{"formula": "SrSb₂F₁₂", "sg": "P4̄m2, no. 115", "xc": "G0W0@r2SCAN", "calculated Eg^G₀W₀ [eV]": 10.48}
{"formula": "Rb₃BO₃", "sg": "P2₁/c, no. 14", "xc": "G0W0@r2SCAN", "calculated Eg^G₀W₀ [eV]": 5.46}